Computed values

* K₂TiF₅ (Pnma, No. 62), (001) facet, K-terminated, with 2 F, K and 2 F beneath: r2SCAN+U shift of the outer K atoms toward the vacuum, relative to the slab midplane -0.20 Å
* ZrP₂ (zirconium diphosphide) (Pnma, No. 62), n-type carriers: r2SCAN+SOC (remark: The undoped crystal's own electrons and holes change the coefficient by 10 μV/K or more up to 10²¹ per cm³ at 300 K, up to 10²¹ at 600 K and up to 10²¹ at 900 K, and the second set's often at heavier doping and lower temperature too. Those values hang on the overlap, and on giving electrons and holes the same relaxation time. r2SCAN can close a real gap. HSE06 gives these bands no gap) S (300 K, doping 1e+21 cm⁻³) -8 μV/K
* La₂Ir₂Ga₃ (C2/m, No. 12): DFT (r2SCAN) cell volume per atom 20.7 Å³ per atom
* Ga₂S₃ (gallium(III) sulfide) (Imm2, No. 44): hybrid DFT (HSE06) E_f -0.78 eV atom⁻¹ [lab value: Ga2S3 (Cc): formation enthalpy = -516.3 kJ/mol (298 K)]
* La₂PdSe₃ (Pnma, No. 62): r2SCAN+rVV10 dNN(Pd–Se) 2.53 Å, dNN(La–Se) 2.98 Å
* HfPd₂Co (P4/mmm, No. 123): RPA@PBEsol (remark: doubtful: it includes the strain energy of another functional's geometry) E_f -0.58 eV atom⁻¹
* MgCuInTe₃ (Cm, No. 8), (010) facet, 4.4 Å thick layer: hybrid DFT (HSE06) calculated bandgap 2.32 eV
* Fm-3m TaN(100) on P-421m BaSe3(100): r2SCAN+rVV10 (remark: this method failed a lab check: work of separation) work of separation 1.60 J/m²